trigonal NaZr₂CO₂ in P3̄m1
functional: PBEsol
cell volume V: 74.34 Å³
number of atoms in the cell: 6

Ti₃ZnC₂ MAX phase
functional: r²SCAN
unit cell volume (12 atoms): 150.7 Å³